1. Br3 Pu1 [C2/m]: r2SCAN+rVV10 shifted to the HSE06 gap onset of direct absorption at 1 per μm 3.00 eV, calculated onset above band gap 0.16 eV, onset of direct absorption at 10 per μm 4.76 eV, direct absorption at 589 nm 0.00 per μm, efficiency of an ideal solar cell 0.5 μm thick by direct absorption 4.8 %
2. Ca2 Hg1 S4 Zn1 [I4̄2m]: Boltzmann equation in r2SCAN share of the lattice thermal conductivity that is tunnelling between modes at 300 K by the Boltzmann equation in r2SCAN 11.00 %, ratio of the best direction's lattice thermal conductivity to the worst's at 300 K by the Boltzmann equation in r2SCAN 1.96, lattice thermal conductivity in its worst direction at 300 K by the Boltzmann equation in r2SCAN 1.03 W/(m K), mean width of the phonons, as a share of their frequency, at 300 K by the Boltzmann equation in r2SCAN 3.10 %, mean lattice thermal conductivity in r2SCAN at 300 K 1.68 W/(m K)